formula  symmetry  case  functional  remark  result
CaCu2O3  Pmmn, no. 59  Ni-for-Cu substitution, site fraction 1/16  r2SCAN meta-GGA  doubtful: the run may have ended in a false, metastable or unconverged electronic or spin state  D(E) averaged from about 0.4 eV below to about 0.4 eV above E_F 0.190 states/eV per atom; spin polarisation in the vicinity of the Fermi level -12.17 %; total spin moment per cell 0.835 μB; maximum local spin moment 0.515 μB
VZr2Pt2S10  P-3m1  -  r2SCAN+D3(BJ)  -  D(E) averaged from about 0.4 eV below to about 0.4 eV above E_F 0.224 states/eV per atom; spin polarisation in the vicinity of the Fermi level 67.04 %; maximum local spin moment 1.349 μB
ordered Hf0.75Ti0.25N  Cmmm, no. 65  -  DFT-LDA  -  D(E) averaged from about 0.4 eV below to about 0.4 eV above E_F 0.371 states/eV per atom
YCu4AlGa  I-4m2  -  vdW-DF-C09  -  D(E) averaged from about 0.4 eV below to about 0.4 eV above E_F 0.345 states/eV per atom
Al6CoIrNi4  I4mm, no. 107  -  optB88-vdW  -  D(E) averaged from about 0.4 eV below to about 0.4 eV above E_F 0.497 states/eV per atom
ZrMoN2  P-6m2  neutral Mo interstitial, 32-atom cell  DFT (PBEsol)  -  D(E) averaged from about 0.4 eV below to about 0.4 eV above E_F 0.465 states/eV per atom
Al5W  P6_322, no. 182  Fe-for-Al substitution (site 2 of 3), site fraction 1/40  HSE06 hybrid DFT  -  D(E) averaged from about 0.4 eV below to about 0.4 eV above E_F 0.149 states/eV per atom; spin polarisation in the vicinity of the Fermi level -10.17 %; maximum local spin moment 3.305 μB
Mg4CuO5  I4/mmm  Au substituting for Cu, 1 in 5  r2SCAN meta-GGA  -  D(E) averaged from about 0.4 eV below to about 0.4 eV above E_F 0.125 states/eV per atom; spin polarisation in the vicinity of the Fermi level -11.48 %; total spin moment per cell 3.229 μB; maximum local spin moment 0.542 μB
NbO  Pm-3m  -  rev-vdW-DF2  -  D(E) averaged from about 0.4 eV below to about 0.4 eV above E_F 0.420 states/eV per atom
Se8V9  P1, no. 1  -  r2SCAN+SOC  -  D(E) averaged from about 0.4 eV below to about 0.4 eV above E_F 0.609 states/eV per atom
ZrNbCN  Pmma  -  HSE06 hybrid DFT  -  D(E) averaged from about 0.4 eV below to about 0.4 eV above E_F 0.206 states/eV per atom
Ag4Pt  I4/m, no. 87  -  WC  -  D(E) averaged from about 0.4 eV below to about 0.4 eV above E_F 0.291 states/eV per atom